Formula & Space group & Method & Remark & Result \\
\hline
Y4Ni3MnO12 & P-1 & r2SCAN+U & - & elastic stiffness constant C$_{44}$ 114 GPa; elastic stiffness constant C$_{55}$ 86.7 GPa; elastic stiffness constant C$_{66}$ 99.1 GPa; elastic stiffness constant C$_{14}$ -2.4 GPa; elastic stiffness constant C$_{15}$ -0.3 GPa; elastic stiffness constant C$_{16}$ -1.0 GPa \\
Ca$_{2}$MoNbO$_{6}$ & No. 14 & r2SCAN+U & - & elastic stiffness constant C$_{44}$ 85.2 GPa; elastic stiffness constant C$_{55}$ 70.9 GPa; elastic stiffness constant C$_{66}$ 111 GPa; elastic stiffness constant C$_{15}$ 4.1 GPa; elastic stiffness constant C$_{25}$ 10.0 GPa; elastic stiffness constant C$_{35}$ -20.4 GPa \\
AgCa$_{2}$Sb & No. 225 & r2SCAN+rVV10 & - & elastic stiffness constant C$_{11}$ 88.6 GPa; elastic stiffness constant C$_{12}$ 23.5 GPa; elastic stiffness constant C$_{44}$ 27.8 GPa \\
In$_{3}$LaNi & No. 107 & DFT-r2SCAN & - & elastic stiffness constant C$_{11}$ 125 GPa; elastic stiffness constant C$_{12}$ 29.7 GPa; elastic stiffness constant C$_{13}$ 62.5 GPa; elastic stiffness constant C$_{33}$ 103 GPa; elastic stiffness constant C$_{44}$ 25.6 GPa; elastic stiffness constant C$_{66}$ 37.7 GPa \\
MnO$_{5}$SiZn & No. 2 & r2SCAN+U & - & elastic stiffness constant C$_{45}$ 12.5 GPa; elastic stiffness constant C$_{46}$ -2.5 GPa; elastic stiffness constant C$_{56}$ 14.9 GPa \\
M-type GdTaO4 & C2/c & DFT-r2SCAN & - & elastic stiffness constant C$_{46}$ -5.3 GPa \\
Cs$_{2}$I$_{3}$K & No. 164 & r2SCAN+rVV10 & - & elastic stiffness constant C$_{11}$ 18.2 GPa; elastic stiffness constant C$_{12}$ 6.3 GPa; elastic stiffness constant C$_{13}$ 10.6 GPa; elastic stiffness constant C$_{33}$ 16.3 GPa; elastic stiffness constant C$_{44}$ 10.6 GPa; elastic stiffness constant C$_{14}$ 5.7 GPa \\
Cr$_{2}$MnSe$_{4}$ & No. 227 & DFT-r2SCAN & - & elastic stiffness constant C$_{11}$ 103 GPa; elastic stiffness constant C$_{12}$ 60.9 GPa; elastic stiffness constant C$_{44}$ 36.4 GPa \\
FeRu$_{3}$ & No. 59 & DFT-r2SCAN & - & elastic stiffness constant C$_{11}$ 485 GPa; elastic stiffness constant C$_{12}$ 151 GPa; elastic stiffness constant C$_{13}$ 165 GPa; elastic stiffness constant C$_{22}$ 466 GPa; elastic stiffness constant C$_{23}$ 182 GPa; elastic stiffness constant C$_{33}$ 471 GPa \\
Al$_{6}$Pd$_{5}$Pt & No. 71 & DFT-r2SCAN & - & elastic stiffness constant C$_{11}$ 277 GPa; elastic stiffness constant C$_{12}$ 157 GPa; elastic stiffness constant C$_{13}$ 94.8 GPa; elastic stiffness constant C$_{22}$ 213 GPa; elastic stiffness constant C$_{23}$ 157 GPa; elastic stiffness constant C$_{33}$ 277 GPa \\
C5H8N4O6 & P-1 & r2SCAN+rVV10 & - & elastic stiffness constant C$_{11}$ 24.1 GPa; elastic stiffness constant C$_{12}$ 20.1 GPa; elastic stiffness constant C$_{13}$ 20.2 GPa; elastic stiffness constant C$_{22}$ 35.9 GPa; elastic stiffness constant C$_{23}$ 23.6 GPa; elastic stiffness constant C$_{33}$ 42.2 GPa \\
Cu$_{2}$MoSe$_{4}$ & No. 121 & r2SCAN+rVV10 & - & elastic stiffness constant C$_{11}$ 100 GPa; elastic stiffness constant C$_{12}$ 15.1 GPa; elastic stiffness constant C$_{13}$ 12.8 GPa; elastic stiffness constant C$_{33}$ 30.6 GPa; elastic stiffness constant C$_{44}$ 12.4 GPa; elastic stiffness constant C$_{66}$ 23.5 GPa \\
In$_{4}$S$_{7}$Sn & No. 7 & r2SCAN+rVV10 & - & elastic stiffness constant C$_{46}$ -0.2 GPa \\
AgScTe2O8 & Cmmm & DFT-r2SCAN & - & elastic stiffness constant C$_{44}$ 18.4 GPa; elastic stiffness constant C$_{55}$ 95.2 GPa; elastic stiffness constant C$_{66}$ 21.6 GPa \\
Ba$_{2}$P$_{3}$Pd$_{3}$ & No. 71 & DFT-r2SCAN & - & elastic stiffness constant C$_{11}$ 140 GPa; elastic stiffness constant C$_{12}$ 61.6 GPa; elastic stiffness constant C$_{13}$ 69.9 GPa; elastic stiffness constant C$_{22}$ 121 GPa; elastic stiffness constant C$_{23}$ 62.3 GPa; elastic stiffness constant C$_{33}$ 148 GPa \\
AgAlMo2O8 & C2/c & DFT-r2SCAN & - & elastic stiffness constant C$_{11}$ 141 GPa; elastic stiffness constant C$_{12}$ 46.9 GPa; elastic stiffness constant C$_{13}$ 31.4 GPa; elastic stiffness constant C$_{22}$ 78.9 GPa; elastic stiffness constant C$_{23}$ 31.8 GPa; elastic stiffness constant C$_{33}$ 60.5 GPa \\
BiInO$_{8}$Ta$_{2}$ & No. 2 & DFT-r2SCAN & - & elastic stiffness constant C$_{11}$ 277 GPa; elastic stiffness constant C$_{12}$ 101 GPa; elastic stiffness constant C$_{13}$ 110 GPa; elastic stiffness constant C$_{22}$ 225 GPa; elastic stiffness constant C$_{23}$ 91.5 GPa; elastic stiffness constant C$_{33}$ 233 GPa \\
Ti2N & R-3m & DFT-r2SCAN & - & elastic stiffness constant C$_{11}$ 372 GPa; elastic stiffness constant C$_{12}$ 92.7 GPa; elastic stiffness constant C$_{13}$ 90.6 GPa; elastic stiffness constant C$_{33}$ 317 GPa; elastic stiffness constant C$_{44}$ 38.8 GPa; elastic stiffness constant C$_{14}$ -8.5 GPa \\
CuMg$_{2}$Nb$_{2}$O$_{8}$ & No. 15 & DFT-r2SCAN & elastically unstable & elastic stiffness constant C$_{44}$ 11.6 GPa; elastic stiffness constant C$_{55}$ 62.6 GPa; elastic stiffness constant C$_{66}$ -20.7 GPa; elastic stiffness constant C$_{15}$ 23.8 GPa; elastic stiffness constant C$_{25}$ 6.6 GPa; elastic stiffness constant C$_{35}$ 37.9 GPa \\
Ca$_{2}$O$_{8}$Zr$_{3}$ & No. 12 & DFT-r2SCAN & - & elastic stiffness constant C$_{46}$ -4.0 GPa \\
Ti2PdZn2 & Cmmm & DFT-r2SCAN & - & elastic stiffness constant C$_{11}$ 234 GPa; elastic stiffness constant C$_{12}$ 81.6 GPa; elastic stiffness constant C$_{13}$ 90.1 GPa; elastic stiffness constant C$_{22}$ 271 GPa; elastic stiffness constant C$_{23}$ 48.0 GPa; elastic stiffness constant C$_{33}$ 222 GPa \\
Ag$_{2}$BaS$_{2}$Se$_{2}$Si & No. 5 & r2SCAN+rVV10 & - & elastic stiffness constant C$_{44}$ 22.8 GPa; elastic stiffness constant C$_{55}$ 13.2 GPa; elastic stiffness constant C$_{66}$ 22.3 GPa; elastic stiffness constant C$_{15}$ 1.5 GPa; elastic stiffness constant C$_{25}$ -5.3 GPa; elastic stiffness constant C$_{35}$ -1.7 GPa \\
CaSc2MoO6 & P1 & r2SCAN+U & - & elastic stiffness constant C$_{11}$ 284 GPa; elastic stiffness constant C$_{12}$ 148 GPa; elastic stiffness constant C$_{13}$ 109 GPa; elastic stiffness constant C$_{22}$ 272 GPa; elastic stiffness constant C$_{23}$ 109 GPa; elastic stiffness constant C$_{33}$ 224 GPa \\
B$_{2}$FeO$_{6}$Sn$_{2}$ & No. 12 & r2SCAN+U+rVV10 & - & elastic stiffness constant C$_{44}$ 12.3 GPa; elastic stiffness constant C$_{55}$ 18.7 GPa; elastic stiffness constant C$_{66}$ 24.7 GPa; elastic stiffness constant C$_{15}$ -0.9 GPa; elastic stiffness constant C$_{25}$ -2.1 GPa; elastic stiffness constant C$_{35}$ -0.9 GPa \\